Calculated properties

Calculations on triclinic C$_{10}$H$_{18}$O$_4$Pb in P-1, No. 2 with r2SCAN+rVV10 yield an elastic constant (C11) of 18.8 GPa, an elastic constant (C12) of 8.5 GPa, an elastic constant (C13) of 8.8 GPa, an elastic constant (C22) of 29.3 GPa, an elastic constant (C23) of 5.5 GPa and an elastic constant (C33) of 34.6 GPa. Calculations on Zr2B3 in Cmcm with DFT (r2SCAN) yield an elastic constant (C11) of 401 GPa, an elastic constant (C12) of 119 GPa, an elastic constant (C13) of 90.3 GPa, an elastic constant (C22) of 412 GPa, an elastic constant (C23) of 72.7 GPa and an elastic constant (C33) of 497 GPa. Calculations on Rh2ZnIn in Fm-3m with DFT (r2SCAN) yield an elastic constant (C11) of 256 GPa, an elastic constant (C12) of 146 GPa and an elastic constant (C44) of 94.8 GPa. With DFT (r2SCAN), we obtain for triclinic Sr$_2$CrN$_3$ (strontium chromium nitride) in P-1, No. 2 an elastic constant (C45) of -1.5 GPa, an elastic constant (C46) of 0.8 GPa and an elastic constant (C56) of -6.4 GPa. With DFT (r2SCAN), we obtain for orthorhombic Ca$_3$TeO$_4$Br$_2$ in Amm2, No. 38 an elastic constant (C11) of 135 GPa, an elastic constant (C12) of 24.4 GPa, an elastic constant (C13) of 16.7 GPa, an elastic constant (C22) of 126 GPa, an elastic constant (C23) of 15.1 GPa and an elastic constant (C33) of 48.8 GPa. With DFT (r2SCAN), we obtain for V5P4 in I4/m an elastic constant (C16) of 11.9 GPa. With DFT (r2SCAN), we obtain for orthorhombic Ti$_2$MoAu$_2$ intermetallic in Cmmm, No. 65 (remark: elastically unstable) an elastic constant (C44) of -41.9 GPa, an elastic constant (C55) of 41.8 GPa and an elastic constant (C66) of 42.2 GPa. With r2SCAN+rVV10, we obtain for triclinic C$_{24}$H$_{26}$N$_4$Ni$_2$O$_{16}$ in P-1, No. 2 an elastic constant (C11) of 36.9 GPa, an elastic constant (C12) of 17.1 GPa, an elastic constant (C13) of 22.2 GPa, an elastic constant (C22) of 18.8 GPa, an elastic constant (C23) of 15.3 GPa and an elastic constant (C33) of 57.7 GPa. With r2SCAN+rVV10, we obtain for C30H34 in P-1 an elastic constant (C11) of 11.8 GPa, an elastic constant (C12) of 5.0 GPa, an elastic constant (C13) of 9.1 GPa, an elastic constant (C22) of 16.9 GPa, an elastic constant (C23) of 8.5 GPa and an elastic constant (C33) of 19.1 GPa. With DFT (r2SCAN), we obtain for rhombohedral Ca$_2$BiSbO$_6$ in R3, No. 146 an elastic constant (C11) of 226 GPa, an elastic constant (C12) of 112 GPa, an elastic constant (C13) of 87.2 GPa, an elastic constant (C33) of 134 GPa, an elastic constant (C44) of 58.8 GPa and an elastic constant (C14) of 1.1 GPa. Calculations on orthorhombic CuAu$_2$Zn$_3$ intermetallic in Cmmm, No. 65 with DFT (r2SCAN) yield an elastic constant (C44) of 50.3 GPa, an elastic constant (C55) of 64.7 GPa and an elastic constant (C66) of 29.2 GPa. Calculations on BaNiCuAl5 in Imm2 with DFT (r2SCAN) yield an elastic constant (C44) of 55.7 GPa, an elastic constant (C55) of 59.4 GPa and an elastic constant (C66) of 78.7 GPa. Calculations on RuNaH2Cl8 in C2/m with r2SCAN+rVV10 yield an elastic constant (C46) of -0.6 GPa. Calculations on tetragonal BaSrAg$_2$Se$_2$F$_2$ in P4mm, No. 99 with DFT (r2SCAN) yield an elastic constant (C11) of 103 GPa, an elastic constant (C12) of 31.0 GPa, an elastic constant (C13) of 42.9 GPa, an elastic constant (C33) of 66.8 GPa, an elastic constant (C44) of 30.0 GPa and an elastic constant (C66) of 22.6 GPa. With DFT (r2SCAN), we obtain for Sr2Rh2Cu3 in C2/m an elastic constant (C46) of 4.2 GPa. Calculations on monoclinic Sr$_4$Ga$_2$O$_7$ (strontium gallium oxide) in P2$_1$/c, No. 14 with DFT (r2SCAN) yield an elastic constant (C11) of 107 GPa, an elastic constant (C12) of 62.4 GPa, an elastic constant (C13) of 47.0 GPa, an elastic constant (C22) of 165 GPa, an elastic constant (C23) of 47.3 GPa and an elastic constant (C33) of 110 GPa. Calculations on monoclinic AsS$_2$ in C2, No. 5 with r2SCAN+rVV10 and r2SCAN yield an elastic constant (C44) of 4.0 GPa, an elastic constant (C55) of 4.8 GPa, an elastic constant (C66) of 19.9 GPa, an elastic constant (C15) of 0.9 GPa, an elastic constant (C25) of -0.3 GPa and an elastic constant (C35) of -0.8 GPa. With DFT (r2SCAN), we obtain for orthorhombic Mn$_3$Pt$_5$ intermetallic in Cmmm, No. 65 an elastic constant (C44) of 121 GPa, an elastic constant (C55) of 111 GPa and an elastic constant (C66) of 118 GPa. With DFT (r2SCAN), we obtain for orthorhombic HfPSe in Immm, No. 71 an elastic constant (C11) of 185 GPa, an elastic constant (C12) of 41.7 GPa, an elastic constant (C13) of 67.0 GPa, an elastic constant (C22) of 316 GPa, an elastic constant (C23) of 69.1 GPa and an elastic constant (C33) of 217 GPa. Calculations on claudetite (As$_2$O$_3$) in P2$_1$/c, No. 14 with r2SCAN+rVV10 yield an elastic constant (C44) of 14.6 GPa, an elastic constant (C55) of 13.9 GPa, an elastic constant (C66) of 14.5 GPa, an elastic constant (C15) of -3.0 GPa, an elastic constant (C25) of 5.9 GPa and an elastic constant (C35) of -2.2 GPa. With r2SCAN+U, we obtain for monoclinic MgCoF$_5$ (magnesium cobalt fluoride) in C2/c, No. 15 an elastic constant (C46) of 29.4 GPa. Calculations on monoclinic Zn$_2$HfF$_8$ (zinc hafnium fluoride) in C2/m, No. 12 with DFT (r2SCAN) yield an elastic constant (C11) of 138 GPa, an elastic constant (C12) of 41.9 GPa, an elastic constant (C13) of 58.7 GPa, an elastic constant (C22) of 182 GPa, an elastic constant (C23) of 47.7 GPa and an elastic constant (C33) of 100 GPa. With DFT (r2SCAN), we obtain for triclinic Zn$_2$(SO$_3$)(SO$_4$) in P-1, No. 2 an elastic constant (C24) of 0.8 GPa, an elastic constant (C25) of 0.2 GPa, an elastic constant (C26) of -14.2 GPa, an elastic constant (C34) of 12.1 GPa, an elastic constant (C35) of 20.6 GPa and an elastic constant (C36) of -6.8 GPa. With DFT (r2SCAN), we obtain for SrAgZn2 in Pmn21 an elastic constant (C11) of 99.4 GPa, an elastic constant (C12) of 28.5 GPa, an elastic constant (C13) of 29.8 GPa, an elastic constant (C22) of 70.5 GPa, an elastic constant (C23) of 36.1 GPa and an elastic constant (C33) of 52.0 GPa.